Computed values

Within r2SCAN meta-GGA, triclinic LiNi$_{9}$O$_{10}$ in P-1 is found to have a cell volume of 177.4 Å³ and a number of formula units Z of 1. tetragonal Be$_{2}$SnGeP$_{4}$ in I-4 was studied in SevenNet-l3i5+D3(BJ) (machine-learned potential), where its cell volume equals 292.0 Å³ and its number of formula units Z equals 2. Within r2SCAN meta-GGA, trigonal CsKPaF$_{6}$ in P-31c is found to have a cell volume of 449.6 Å³ and a number of atoms in the cell of 18. tetragonal PtAl in P4/mmm was studied in DFT (PBEsol), where its cell volume equals 28.79 Å³, its number of atoms in the cell equals 2 and its volume per atom equals 14.40 Å³. Within r2SCAN meta-GGA, NbRhAs in Pnma is found to have a cell volume of 184.9 Å³, a number of atoms in the cell of 12 and a volume per atom of 15.41 Å³. monoclinic Ga$_{3}$AlN$_{2}$Sb$_{2}$ in Cm was studied in DFT-LDA, where its cell volume equals 305.2 Å³, its number of atoms in the cell equals 16 and its volume per atom equals 19.07 Å³. Within DFT-LDA, trigonal GeSnC$_{2}$ in P3m1 is found to have a cell volume of 52.33 Å³, a number of formula units Z of 1 and a volume per atom of 13.08 Å³. rhombohedral SrAg$_{3}$AuSb$_{2}$ in R3m was studied in MACE-MPA-0 (machine-learned potential), where its cell volume (hexagonal axes, Z = 3) equals 501.2 Å³.